Crystal  Symmetry  Theory  Result
GaFrH3  C2/m  r²SCAN  calculated least direct gap 3.45 eV; calculated band gap with spin-orbit coupling 3.38 eV; calculated least direct gap with spin-orbit coupling 3.45 eV
MgBa2P2  Ibam  r2SCAN+rVV10  calculated least direct gap 0.87 eV
Be2GeSiAs4  I-4  HSE06  calculated least direct gap 1.72 eV
C16H17ClN4OS  P-1  r2SCAN+rVV10  calculated least direct gap 3.18 eV